First-principles data

At the HSE06 level, substitutional Re on the Hf site in glassy HfSiO4 (mean value for the sites sampled) (remark: this method missed its lab check; a learned potential made the glass) shows a vertical transition level (+1 → 0) relative to the valence band maximum of 4.57 eV, an EC − Et, vertical transition +1 → 0 of 1.36 eV, a vertical transition level (0 → +1) relative to the valence band maximum of 1.36 eV, an EC − Et, vertical transition 0 → +1 of 4.58 eV, a vertical transition level (0 → -1) relative to the valence band maximum of 5.54 eV and an EC − Et, vertical transition 0 → -1 of 0.40 eV.